Computed values

r2SCAN meta-GGA predicts that YPt4Ga2 (P4_2/mnm) has an unscreened Drude plasma frequency ħω_p of 4.43 eV, a minimum Drude plasma frequency over polarization directions of 3.35 eV, a lowest plasmon energy of 14.88 eV, a −ε_1/ε_2 at 633 nm of 0.04, an α_s (opaque sample) of 41 % and a daylight transmittance of a 10 nm film of 22 %.
r2SCAN meta-GGA gives Zn5Ga2Al2 (Imma) an unscreened Drude plasma frequency ħω_p of 7.02 eV, a minimum Drude plasma frequency over polarization directions of 6.59 eV, a lowest plasmon energy of 13.48 eV, a −ε_1/ε_2 at 633 nm of 1.3, an α_s (opaque sample) of 15 % and a daylight transmittance of a 10 nm film of 8 %.
r2SCAN meta-GGA predicts that Sr2Pt5Si3 (Ibam) has an unscreened Drude plasma frequency ħω_p of 3.30 eV, a minimum Drude plasma frequency over polarization directions of 2.15 eV, a lowest plasmon energy of 13.37 eV, a −ε_1/ε_2 at 633 nm of 0.53, an α_s (opaque sample) of 39 % and a daylight transmittance of a 10 nm film of 34 %.
r2SCAN meta-GGA predicts that VFe2Zn (Fm-3m) has an unscreened Drude plasma frequency ħω_p of 4.02 eV, a lowest plasmon energy of 15.75 eV, an α_s (opaque sample) of 43 %, a daylight transmittance of a 10 nm film of 17 % and an average interband ε₂ between 800 and 2500 nm of 33.